## orthorhombic TiRhGe (Pnma)
r²SCAN results
interband ε2 (0.5 eV): 18
interband ε2 (0.75 eV): 26
interband ε2 (1 eV): 39
interband ε2 (1.25 eV): 34
interband ε2 (1.5 eV): 29
interband ε2 (2 eV): 26

## monoclinic KBPO4F (Cc)
r²SCAN results
electron density of states mass: 0.57 m_e
effective density of conduction states at 300 K: 1.1e+19 per cm³
distance to the next conduction band: 0.90 eV
hole mass: 33 m_e
hole density of states mass: 27 m_e
effective density of valence states at 300 K: 3.5e+21 per cm³

## TlAgMn2Br8 (P-3)
r2SCAN+U+rVV10 results
electrons per atom (filled shells, Tl 6s): 2.0
band centre from the Fermi level (filled shells, Tl 6s): -3.80 eV
electrons per atom (filled shells, Tl 6p): 0.7
electrons per atom (filled shells, Ag 4d): 9.6
band centre from the Fermi level (filled shells, Ag 4d): -3.90 eV
electrons per atom (filled shells, Mn 3d): 5.2

## Ag2HgGeTe3Se (Cm), electrons
r2SCAN+SOC results
remark: The undoped crystal's own electrons and holes change the coefficient by 10 μV/K or more up to 10¹⁸ per cm³ at 300 K, up to 10¹⁹ at 600 K and up to 10¹⁹ at 900 K, and the second set's often at heavier doping and lower temperature too. Those values hang on the gap, and on giving electrons and holes the same relaxation time. r2SCAN usually makes a gap too narrow. HSE06 gives these bands a gap of 0.38 eV
Seebeck coefficient at 900 K (doping 1e+18 per cm³): -98 μV/K
Seebeck coefficient at 900 K (doping 1e+19 per cm³): -132 μV/K
Seebeck coefficient at 900 K (doping 1e+20 per cm³): -161 μV/K

## gamma-Ti3O5
HSE06 results
sizes of the largest moments within atomic spheres (Ti): 0.62 μB

## amorphous Si-Ca-O-N (cation ratio Si:Ca = 53:47, N/(N+O) = 0.37)
r2SCAN+rVV10 results
remark: a learned potential made the glass
Cahill-Pohl minimum thermal conductivity at 300 K: 1.2 W/(m K)
Cahill-Pohl minimum thermal conductivity at high temperature: 1.5 W/(m K)
longitudinal speed of sound: 6.93 km/s
transverse speed of sound: 3.80 km/s

## trigonal NiRhF6 (P312), (11-20) surface plane, 9.5 Å thin film
GGA-PBEsol results
mean distance to the nearest neighbour: 1.895 Å
distance between the film's outermost nuclei: 10.21 Å
shortest distance between two atoms: 1.739 Å

## trigonal AuGeAs (P3m1)
PET-OMat-S (machine-learned potential) results
remark: doubtful: it relaxed to a cell whose proportions differ from the given one's by over 8%
lowest optical phonon at the zone centre (negative if imaginary): 107.1 cm⁻¹